formula & space group & method & remark & magnetic moment [μB/formula unit] \\
\hline
orthorhombic MnZnF₂Cl₂ & Cmmm & DFT (PBEsol) & another spin order may be lower & 5.00 \\
rhombohedral TaRu₂CrN₄ & R3m & BEEF-vdW & another spin order may be lower & 3.00 \\
PbRu2SnO6 & P4/mmm & r2SCAN+rVV10 & doubtful; another spin order may be lower & 3.83 \\
orthorhombic cadmium metatantalate & Pbcn & HSE06 hybrid DFT & - & 0.00 \\
tetragonal manganese(II) telluride & P4₂/mnm & PBEsol+SOC & not the ground state & 4.98 \\
monoclinic Hf₂O₃Cl₂ & C2/m & HSE06 hybrid DFT & - & 0.00 \\
monoclinic Ho₅SbTe₅ & C2/m & r2SCAN+rVV10 & 4f moments left out & 0.00 \\
trigonal IrTe₃ & P3̄1m & r2SCAN+rVV10 & - & 0.00 \\
Nd2Cu(SO4)2(TeO3)2 & P-1 & r2SCAN+U & 4f moments left out & 0.00 \\
Li4Ti11B6O12 & P321 & r2SCAN meta-GGA & the magnetic order is undecided & 0.26 \\
rhombohedral ZnNiFe₄O₈ & R3m & r2SCAN meta-GGA & - & 12.00 \\
Ba3GeNb32O56 & Pm & r2SCAN meta-GGA & - & 0.00 \\
rhombohedral Sc₂Hf₅O₁₃ & R3 & r2SCAN meta-GGA & - & 0.00 \\
monoclinic BaTeF₆ & P2₁/m & r2SCAN meta-GGA & - & 0.00 \\
tetragonal CdCoTe₂ & P4̄m2 & DFT (PBE) & - & 0.00 \\
Ag2CuZrF8 & P-1 & r2SCAN meta-GGA & - & 0.00 \\